{"compound": "Ba2Pd4Ga3Si", "space_group": "P-4m2", "method": "r2SCAN", "width of the energy range where the principal components of Re ε differ in sign [eV]": 0.00, "average interband ε₂ between 800 and 2500 nm": 42}